| crystal | space group | theory | remark | unit cell volume (Z = 1) [Å³] | volume per atom [Å³] |
|---|---|---|---|---|---|
| FeLaO3 | P3m1 | DFT (LDA) | doubtful: it relaxed to a cell whose proportions differ from the given one's by over 8% | 63.87 | 12.77 |